Calculated properties

DFT (r2SCAN) gives V8Os (I4/mmm, #139) a real dielectric function ε_1(633 nm) of 5.8 and an imaginary part of the dielectric function at 633 nm of 27.